DFT results

We ran r2SCAN, harmonic on cristobalite-type boron phosphate (element: B) and found that its single-axis r.m.s. atomic displacement √⟨u²⟩ of B at T = 298 K (r2SCAN meta-GGA) is 0.069 Å.